Simulation summary

* MgPd$_{12}$Al$_3$ in P4/mmm: r2SCAN Mg-site V$_{zz}$ 0.19 ×10²¹ V/m², asymmetry parameter of the electric field gradient at Mg 0.00, absolute value of the nuclear quadrupole coupling constant of magnesium 0.916 MHz, maximum magnesium nuclear quadrupole resonance (NQR) frequency 0.275 MHz
* a-Sc$_{0.8}$Ti$_{0.2}$O$_{1.6}$/GaN interface: r2SCAN with hybrid band edges (remark: a learned potential made the glass) valence band offset of GaN with respect to Sc$_{0.8}$Ti$_{0.2}$O$_{1.6}$ 0.878 eV
* La3Fe2In3 in C2/m: r2SCAN single-crystal elastic constant C11 87.3 GPa, single-crystal elastic constant C12 55.2 GPa, single-crystal elastic constant C13 15.1 GPa, single-crystal elastic constant C22 101 GPa, single-crystal elastic constant C23 43.9 GPa, single-crystal elastic constant C33 83.5 GPa
* Fe$_3$Co$_4$Si in I4/mmm: the RPA on a reaction (on r2SCAN's orbitals) energy released on reaction with solid S (RPA) 0.82 eV per S atom
* Sn$_2$VF$_6$ in P$\bar{3}$m1: r2SCAN+U shifted to the HSE06 gap refractive index perpendicular to the c axis at 589 nm 1.94, n$_c$(589 nm) 1.76
* La$_2$OSeF$_2$ in P6$_3$/m: HSE06 ε$_∞$ 4.21, index of refraction 2.05, birefringence Δn 0.158, reflectance R (hν < E$_g$) 0.119, electronic polarisability 14.1 Å³ per formula unit
* Hf4RhGa in I422: r2SCAN L* 79, a* (CIELAB colour) 4, b* 7, CIELAB chroma C* 8
* Cs3CoCl7 in P21/c: r2SCAN+U+rVV10 single-crystal elastic constant C11 37.7 GPa, single-crystal elastic constant C12 13.1 GPa, single-crystal elastic constant C13 10.2 GPa, single-crystal elastic constant C22 27.6 GPa, single-crystal elastic constant C23 18.7 GPa, single-crystal elastic constant C33 25.7 GPa
* Au2SiSe2S in Cmc21: vdW-DF2 E$_{form}$ -0.30 eV atom⁻¹
* Sr3Si2B6O16 in P-1: r2SCAN single-crystal elastic constant C24 6.3 GPa, single-crystal elastic constant C25 2.9 GPa, single-crystal elastic constant C26 7.8 GPa, single-crystal elastic constant C34 18.0 GPa, single-crystal elastic constant C35 -2.7 GPa, single-crystal elastic constant C36 -4.3 GPa
* alpha-TiNI in Pmmn: HSE06+SOC intrinsic Seebeck coefficient along the c axis at 300 K 940 μV K⁻¹, intrinsic Seebeck coefficient along the c axis at 600 K 563 μV K⁻¹, intrinsic Seebeck coefficient along the c axis at 900 K 444 μV K⁻¹
* PdSn$_2$ in Fm$\bar{3}$m: r2SCAN single-crystal elastic constant C11 124 GPa, single-crystal elastic constant C12 74.0 GPa, single-crystal elastic constant C44 24.2 GPa